DFT results

- orthorhombic HfTi2O6 (Pbcn, orthorhombic), (110) surface: r2SCAN surface energy γ 1.12 J/m2
- monoclinic KLiRhF5 (C2/c, monoclinic): r2SCAN convex hull distance ΔE_hull 22 meV atom⁻¹, atomization energy per atom 4.04 eV atom⁻¹, mass density 3.62 g cm⁻³
- cubic ScZrCo2 (Fm-3m, cubic): r2SCAN free-carrier plasma frequency 4.58 eV, √⟨v_F²⟩ 5.61 ×10⁵ m/s, ρ·λ 13.4 ×10⁻¹⁶ Ω m², transport spin polarisation 60 %
- orthorhombic Ta2Au (Fmmm, orthorhombic): MACE-MPA-0 (machine-learned potential) formation enthalpy -0.08 eV atom⁻¹
- monoclinic InGaZnO4 (indium gallium zinc oxide) (P2/m, monoclinic), F–W defect pair (F_O–W_In), an ordered alloy: r2SCAN transition level ε(3+/2+) measured from the VBM 1.55 eV
- tetragonal Na2UGeO6 (P4_2/m, tetragonal): r2SCAN electric field gradient Vzz at U 88.4 ×10²¹ V/m², electric field gradient asymmetry η at the uranium nucleus 0.62, electric field gradient Vzz at Ge 3.76 ×10²¹ V/m², electric field gradient asymmetry η at the germanium nucleus 0.00, magnitude of the Ge quadrupole coupling constant 17.8 MHz, maximum germanium nuclear quadrupole resonance (NQR) frequency 2.97 MHz
- P63/mmc Ru(10-11) on P42/nmc ZrO2(001), fit 2: r²SCAN+rVV10 with HSE06 band edges (remark: this method failed a lab check: a barrier's change between two metals on one substrate) n-type barrier height 1.45 eV, p-type barrier height 4.24 eV
- junction between Al0.875Ga0.125N and Al0.4375Ga0.5625N grown on GaN(0001): HSE06 with spin–orbit coupling conduction-band offset (Al0.4375Ga0.5625N minus Al0.875Ga0.125N) -0.605 eV, calculated band gap of Al0.875Ga0.125N 4.799 eV, calculated band gap of Al0.4375Ga0.5625N 4.003 eV
- cubic TiPtSi (F-43m, cubic), electron carriers: r²SCAN with spin–orbit coupling (remark: The undoped crystal's own electrons and holes change the coefficient by 10 μV/K or more up to 10¹⁸ per cm³ at 900 K, and the second set's often at heavier doping and lower temperature too. Those values hang on the gap, and on giving electrons and holes the same relaxation time. HSE06 gives these bands a gap of 1.55 eV) peak τ-scaled power factor σS²/τ at 300 K 10 ×10¹⁰ W/(m K² s), peak τ-scaled power factor σS²/τ at 600 K 27 ×10¹⁰ W/(m K² s), peak τ-scaled power factor σS²/τ at 900 K 50 ×10¹⁰ W/(m K² s)
- YAg7F12 (P-1): r2SCAN effective mass of electrons (12° from the normal to the a–c plane) 2.7 m_e, electron m* at 20° relative to [10−1] 18 m_e
- tetragonal HfO2(101)/orthorhombic Sr2PdO3(001) heterostructure: r²SCAN+rVV10 with HSE06 band edges valence-band offset (HfO2 minus Sr2PdO3) -2.23 eV, conduction-band offset (HfO2 minus Sr2PdO3) 2.04 eV
- monoclinic Cs3YU2Se6 (C2/m, monoclinic): r²SCAN+rVV10 convex hull distance ΔE_hull 4 meV atom⁻¹, atomization energy per atom 4.67 eV atom⁻¹, mass density 5.97 g cm⁻³, spin-orbit-corrected formation energy per atom -1.742 eV atom⁻¹
- MgGa2Te3Se (P1): r²SCAN+rVV10 and r²SCAN maximum e33 over all directions 0.14 C/m², largest longitudinal piezoelectric modulus d 2.9 pC/N, maximum shear piezoelectric coefficient d 5.4 pC/N, magnitude of dh 0.3 pC/N, maximum longitudinal piezoelectric voltage coefficient 32.8 mV m/N, highest thickness coupling coefficient k_t² 0.3 %
- LaMg2Au2Zn2 (R-3m): r2SCAN 450 nm reflectance 48 %, 550 nm reflectance 52 %, 633 nm reflectance 58 %, 650 nm reflectance 59 %
- tetragonal Ba2ScO3F (P4/nmm, tetragonal): r2SCAN 11 component of the elastic stiffness tensor in Voigt notation 163 GPa, 12 component of the elastic stiffness tensor in Voigt notation 66.1 GPa, 13 component of the elastic stiffness tensor in Voigt notation 59.8 GPa, 33 component of the elastic stiffness tensor in Voigt notation 134 GPa, 44 component of the elastic stiffness tensor in Voigt notation 32.6 GPa, 66 component of the elastic stiffness tensor in Voigt notation 66.7 GPa
- tetragonal RbI2 (I4/mmm, tetragonal): r²SCAN+rVV10 rubidium phonon band centre 62 cm⁻¹, iodine phonon band centre 62 cm⁻¹
- trigonal AgAlSe2 (silver aluminium diselenide) (P3m1, trigonal): r2SCAN Ag root mean square displacement (1D RMSD) at 298 K 0.311 Å, Al root mean square displacement (1D RMSD) at 298 K 0.115 Å, Se root mean square displacement (1D RMSD) at 298 K 0.099 Å
- trigonal SrCaAu2As2 (P-3m1, trigonal): r2SCAN N_4d(EF) of Sr in states/(eV·Sr atom) 0.014, N_3d(EF) of Ca in states/(eV·Ca atom) 0.012, N_5d(EF) of Au in states/(eV·Au atom) 0.014, N_4s(EF) of As in states/(eV·As atom) 0.006, N_4p(EF) of As in states/(eV·As atom) 0.043
- orthorhombic GeAsSe(001)/cubic HfO2(110) heterostructure: r²SCAN+rVV10 with HSE06 band edges valence-band offset (GeAsSe minus HfO2) 0.23 eV, conduction-band offset (GeAsSe minus HfO2) -2.93 eV
- Sr2Mn3(HPO4)2(PO4)2 (P21/c), at 300 K: r²SCAN+U κL along a 1.1 W m-1 K-1, κL along b 0.90 W m-1 K-1, lattice part of the thermal conductivity along c 1.4 W m-1 K-1
- monoclinic La4Sb3N2 (C2/m, monoclinic): r²SCAN+rVV10 Sb 5p PDOS per atom integrated over occupied states 3.6, centroid of the occupied Sb 5p PDOS (EF = 0) -1.53 eV, N 2p PDOS per atom integrated over occupied states 3.8, centroid of the occupied N 2p PDOS (EF = 0) -1.81 eV
- monoclinic KInGe2O6 (C2/c, monoclinic): r2SCAN calculated hydrostatic deformation potential of the lowest direct gap (dE/d ln V) -6.67 eV, bulk modulus B 96.4 GPa
- La2O2(SeO4) (C2/c): r2SCAN VB1–VB2 splitting 0.00 eV
- monoclinic AgCu3F9 (P2_1/m, monoclinic), (001) surface, 2 F termination above Ag: r2SCAN site-projected magnetic moment of the outermost Cu atoms 0.80 Bohr magnetons